Ca2AgPt3 in R-3m
functional: DFT (r2SCAN)
ΔHf: -0.83 eV atom⁻¹

SrCo2Pb2 in I4/mmm
functional: SevenNet-0 (machine-learned potential)
remark: doubtful: it relaxed to a cell whose proportions differ from the given one's by over 8%
ΔHf: 0.17 eV atom⁻¹

SrLaKSSe2 in Cmcm
functional: DFT (PBEsol)
ΔHf: -1.66 eV atom⁻¹

Hf3TaC in Pm-3m
functional: DFT (r2SCAN)
ΔHf: -0.27 eV atom⁻¹

Zr6As5N2H2 in R-3m
functional: r2SCAN+D4
ΔHf: -1.12 eV atom⁻¹

K2NaAu2 in P4_2/mnm
functional: DFT (r2SCAN)
ΔHf: -0.24 eV atom⁻¹

HfIr5Sn4 in P4/mmm
functional: OFR2
ΔHf: -0.15 eV atom⁻¹

Bi3Cu2Sb3O14 in R-3m
functional: DFT (r2SCAN)
ΔHf: -1.32 eV atom⁻¹

Mg3Pd5Ti3O19 in P-1
functional: r2SCAN+U
ΔHf: -1.88 eV atom⁻¹

bismuth germanate in I4/mmm
functional: r2SCAN+D3(BJ)
ΔHf: -1.57 eV atom⁻¹

ZrSeS in P3m1
functional: r2SCAN0
ΔHf: -1.80 eV atom⁻¹

MnFeZnGa in I-4m2
functional: DFT (r2SCAN)
ΔHf: -0.14 eV atom⁻¹

InAg6Al in P-6m2
functional: MACE-MPA-0 (machine-learned potential)
ΔHf: -0.05 eV atom⁻¹

ZnNiF4 in C2/c
functional: r2SCAN+U
ΔHf: -2.40 eV atom⁻¹

TbMnInBr6 in P-31c
functional: r2SCAN+U+rVV10
ΔHf: -1.50 eV atom⁻¹

Th4Cr2Ni2Si6CSe2 in I4/mmm
functional: DFT (r2SCAN)
ΔHf: -0.91 eV atom⁻¹

Fe3CoGa in Cm
functional: DFT (r2SCAN)
ΔHf: -0.12 eV atom⁻¹

HfV3O9 in Ama2
functional: r2SCAN+U
ΔHf: -2.66 eV atom⁻¹

ZrFeC2 in P4/nmm
functional: hybrid DFT (HSE06)
remark: doubtful: it includes the strain energy of another functional's geometry
ΔHf: -0.05 eV atom⁻¹

BaIr in R-3m
functional: r2SCAN+rVV10
ΔHf: -0.25 eV atom⁻¹

Hf2ZrIrAu2Ga3 in Amm2
functional: DFT (r2SCAN)
ΔHf: -0.72 eV atom⁻¹

MgHgZn3S5 in Imm2
functional: DFT (PBEsol)
ΔHf: -0.79 eV atom⁻¹

MgNi3O7 in P6_3
functional: DFT (r2SCAN)
ΔHf: -1.25 eV atom⁻¹

HfAuMn in I4mm
functional: DFT (r2SCAN)
remark: not the ground state
ΔHf: -0.37 eV atom⁻¹

NaCdPuCl6 in P-31c
functional: r2SCAN+U
ΔHf: -1.99 eV atom⁻¹

kesterite copper zinc germanium sulfide in I-4
functional: hybrid DFT (HSE06)
ΔHf: -0.59 eV atom⁻¹

InAlPBi in P3m1
functional: DFT (r2SCAN)
ΔHf: -0.11 eV atom⁻¹

KB3O5 in P21/c
functional: DFT (PBE)
ΔHf: -2.42 eV atom⁻¹
measured: K2B6O10 (phase not stated): formation enthalpy -1107.4 kcal/mol (polycrystal, 298 K, solution calorimetry)

KAgTiF6 in P312
functional: DFT (r2SCAN)
ΔHf: -3.04 eV atom⁻¹

Hf8C3N4 in C2/m
functional: DFT (r2SCAN)
ΔHf: -1.50 eV atom⁻¹

TlHf2GeTe2 in P63/mmc
functional: r2SCAN+rVV10
ΔHf: -0.67 eV atom⁻¹

VNi6Ge in P4/mmm
functional: DFT (r2SCAN)
ΔHf: -0.18 eV atom⁻¹